First-principles data

crystal & symmetry & theory & remark & result \\
\hline
RbBS2 & #160 & r2SCAN+rVV10 & - & total magnetic moment per formula unit 0.00 μ_B \\
ZnCaLi & #12 & DFT-r2SCAN & - & total spin moment per formula unit 0.00 μB \\
Lu4N2S3 & #12 & DFT-r2SCAN & - & total magnetic moment 0.00 μB/formula unit \\
NiAg2Sr2O2Se2 & #139 & PBEsol+U & other calculations of this phase find no net moment & magnetic moment 1.99 μB/formula unit \\
palladium nitrate & #14 & r2SCAN+rVV10 & - & magnetic moment 0.00 μB per formula unit \\
Rb4Cd3MnF12 & R-3m & DFT-r2SCAN & another spin order may be lower & total magnetic moment 4.98 μB/formula unit \\
cubic antiperovskite lithium oxychloride & - & DFT-HSE06 & - & total magnetic moment per formula unit 0.00 μB \\
AgAlP2Se6 & C2 & r2SCAN+rVV10 & - & total spin moment per formula unit 0.00 μB \\
CdAg3Na8 & #89 & r2SCAN+rVV10 & - & net magnetic moment 0.00 μB/formula unit \\
cubic perovskite rubidium manganese trichloride & - & MS1 & - & magnetic moment 0.00 μB/formula unit \\
Mn5Nb2Ti3 & #38 & DFT-r2SCAN & the magnetic order is undecided & magnetic moment 2.53 μB per formula unit \\
TiMnO4 & #11 & r2SCAN+U & - & magnetic moment per formula unit 0.00 μB \\